DFT results

According to DFT-r2SCAN, β-ZnP2 in P2_1/c, No. 14 (for T = 600 K) has a κ_L,a of 8.1 W/mK, a lattice thermal conductivity along the b axis of 7.8 W/mK and a lattice thermal conductivity along [001] of 9.3 W/mK.
At the r2SCAN shifted to the HSE06 gap level, monoclinic Si in Cm, No. 8 shows a calculated blueshift of the absorption onset from the bandgap of 0.68 eV, a direct absorption edge (α = 10 μm⁻¹) of 2.73 eV, a direct absorption coefficient at 589 nm of 0.058 per μm and an ideal solar cell efficiency for a 0.5 μm thick absorber with direct absorption only of 10.6 %.
According to r2SCAN+rVV10, K2CaThS4 in P2/m has a calcium electric field gradient (V_zz) of 1.10 ×10²¹ V/m², a calcium electric field gradient (EFG) asymmetry parameter of 0.20, a magnitude of the Ca quadrupole coupling constant of 1.08 MHz, a highest NQR transition frequency for Ca of 0.231 MHz, a thorium electric field gradient (V_zz) of 19.1 ×10²¹ V/m² and a thorium electric field gradient (EFG) asymmetry parameter of 0.78.
According to DFT-r2SCAN, tetragonal AlNaGe in P4/nmm, No. 129 has a ρ of 3.22 g cm⁻³, a formation energy ΔE_cp relative to the most competing phases of -120 meV per atom, an atomization energy per atom of 3.11 eV/atom and a DOS(E_F) of 0.10 per eV per atom.